First-principles data

| crystal | space group | method | unscreened Drude ħω_p [eV] | smallest eigenvalue of the unscreened plasma frequency tensor [eV] | quasi-static Q_LSPR (−ε_1/ε_2) at 633 nm | opaque-surface solar absorptance α_sol [%] | fraction of daylight transmitted by a 10-nm-thick film [%] | average interband ε₂ between 800 and 2500 nm |
|---|---|---|---|---|---|---|---|---|
| Pt2Al | Pnma | r2SCAN meta-GGA | 4.18 | 3.33 | 0.18 | 40 | 23 | 39 |